We ran mBEEF on Zr3Cu2 (space group I4/mmm) and found that its enthalpy of formation is -0.1 eV per atom.
We ran r2SCAN+rVV10 on ilmenite-type TiSnO3 and found that its enthalpy of formation is -2.6 eV per atom.
When Li2Ba2SbP (space group P-6m2) is calculated with r2SCAN+rVV10, the enthalpy of formation is -1.1 eV per atom.
We ran r2SCAN+rVV10 on RbAgSrI4 (space group P21/m) and found that its enthalpy of formation is -1.4 eV per atom.